Simulation summary

1. CrBeCe₃S₇ (space group P6₃): r2SCAN+U and PBEsol+U ε_∞ 8.06, ε_ion 9.84, refractive index n 2.84, birefringence 0.085, sub-bandgap reflectance 0.229, electronic polarizability volume 44.1 Å³ per formula unit
2. CsSeCN (space group Pnma), point defect V_{C}: DD-RSH-CAM (+/2+) thermodynamic transition level above the valence band edge 0.30 eV, (+/2+) thermodynamic transition level below the conduction band edge 6.28 eV, (0/+) thermodynamic transition level above the valence band edge 1.46 eV, (0/+) thermodynamic transition level below the conduction band edge 5.12 eV, (-/0) thermodynamic transition level above the valence band edge 4.23 eV, (-/0) thermodynamic transition level below the conduction band edge 2.35 eV
3. Tm₂ErNa₃S₆ (space group C2/m): DFT-r2SCAN density-of-states mass of conduction electrons 1.4 mₑ, effective conduction band density of states (300 K) 4.1e+19 cm⁻³, splitting between the lowest and second-lowest conduction bands 0.52 eV, hole effective mass 0.92 mₑ, valence band DOS mass 1.9 mₑ, hole effective density of states (Nv) at room temperature 6.3e+19 cm⁻³
4. La3Ag (space group P4/mmm): DFT-r2SCAN (remark: metallic, and in good metals electrons carry most of the heat) Pugh's ratio B/G 2.01, speed of longitudinal sound waves 2.68 km s⁻¹, sound velocity v_T (shear mode) 1.46 km s⁻¹, v_m 1.63 km s⁻¹, Debye temperature 153 K, κ_L,min 0.31 W/m-K
5. I-42d ZnSnP2(101) on I-42d CdSnP2(101), fit 3: r2SCAN+rVV10 interfacial separation energy per unit area 2.07 J m⁻², shortest interatomic distance across the interface 2.39 Å
6. PdSr₂RaO₅ (space group Immm): PET-MAD-S 1.6 (machine-learned potential) cell volume per atom 15.6 A^3/atom
7. Ga₄PtCa (space group Cmcm): DFT-r2SCAN calculated bandgap energy 0.00 eV
8. MnSrBaS₃ (space group Pnma), at 600 kelvin: r2SCAN+rVV10 50% quantile of the κ_L-weighted phonon frequency distribution for a 100 nm grain size 50 cm^-1, 90% quantile of the κ_L-weighted phonon frequency distribution for a 100 nm grain size 124 cm^-1